LaBiO2I2 (space group No. 99) was studied in r²SCAN+rVV10, where its volume of the unit cell (6 atoms) equals 152.8 Å³.